Computed values

crystal  space group  functional  result
trigonal WTiSe3Te  P-3m1, #164  r2SCAN+rVV10  unit-cell volume (Z = 2) 273.3 Å³; volume per atom 22.77 Å³
tetragonal GaAsO4  I4_1md, #109  DFT-r2SCAN  unit-cell volume (Z = 4) 229.0 Å³; volume per atom 9.540 Å³
tetragonal Hf4O5  I4/m, #87  DFT-PBEsol  unit-cell volume (18 atoms) 207.8 Å³
SrFe2PbO6  P4/mmm  DFT (LDA)  unit-cell volume 106.8 Å³; number of formula units Z 1
CdI2-type MgI2  P-3m1  DFT (LDA)  unit-cell volume (Z = 1) 97.79 Å³
Ca2Pd3CuAl4  P-4m2  DFT-r2SCAN  unit-cell volume (10 atoms) 187.0 Å³
Cu3PS4  Pmn21  PET-OMat-S (machine-learned potential)  unit-cell volume (16 atoms) 279.5 Å³
monoclinic CrTa4NbB6  P2/m, #10  DFT-r2SCAN  unit-cell volume (12 atoms) 138.8 Å³
trigonal SrPbCu2O2Te2  P3m1, #156  optB88-vdW  unit-cell volume (Z = 1) 181.6 Å³
tetragonal Sc5IrIn4  P4/mmm, #123  DFT-r2SCAN  unit-cell volume (Z = 1) 211.9 Å³
monoclinic La2ScGaO6  P2_1/c, #14  DFT-PBEsol  unit-cell volume (20 atoms) 247.9 Å³
rhombohedral NaSc4N3  R-3m, #166  DFT-r2SCAN  unit-cell volume (hexagonal axes, 24 atoms) 373.7 Å³
trigonal Tl3MgHg2F9  P-3m1, #164  DFT-r2SCAN  unit-cell volume (Z = 1) 247.7 Å³
monoclinic CdClI  P2_1/m, #11  r2SCAN+rVV10  unit-cell volume 188.9 Å³; number of formula units Z 2
C14H12O8S4  P-1  r2SCAN+D4  unit-cell volume (Z = 1) 422.8 Å³
monoclinic Ca4Pd4ZnAg  C2/m, #12  DFT-r2SCAN  unit-cell volume (20 atoms) 429.9 Å³